Calculated properties

HSE06 with r2SCAN's spin-orbit shift run on HfSeS/SnS heterobilayer finished: theoretical lower sheet's gap = 2.13 eV, theoretical upper sheet's gap = 1.41 eV
r2SCAN run on CaYAg2Ga4 in #38 finished: field gradient Vzz (Ca) = -0.58 ×10²¹ V/m², field gradient's asymmetry (Ca) = 0.31, quadrupole coupling size (Ca) = 0.576 MHz, highest NQR line (Ca) = 0.122 MHz, field gradient Vzz (Y) = 1.05 ×10²¹ V/m², field gradient's asymmetry (Y) = 0.87
r2SCAN run on LaTiAs2 in #166 finished: phonon-limited resistivity at 300 K = 36 μΩ cm
r2SCAN run on η-Ti3Cu3O finished: quadrupole coupling size (O) = 0.383 MHz, highest NQR line (O) = 0.115 MHz
r2SCAN+rVV10 and r2SCAN run on UO2(H2AsO4)2·H2O in #15 finished: strongest infrared line = 2972 cm-1, strongest infrared line's intensity = 6683 km/mol, total infrared intensity = 22254 km/mol, highest polar longitudinal frequency = 3758 cm-1
r2SCAN and r2SCAN+rVV10 run on MgZnSnSe4 in #82 (remark: signs depend on the cell's orientation) finished: electrons' part of the Pockels coefficient (r41) = -3.97 pm/V, electrons' part of the Pockels coefficient (r63) = -4.28 pm/V, electrons' part of the Pockels coefficient (r51) = 0.70 pm/V, electrons' part of the Pockels coefficient (r13) = 0.76 pm/V
r2SCAN+rVV10 run on P3121 Te(10-10) on Pbcn Rh2O3(010) finished: work of separation = 1.37 J/m², shortest distance across = 2.16 Å, interface dipole = -1.33 eV
r2SCAN run on La2Zn5Si in #63 finished: volume = 20 Å³ per atom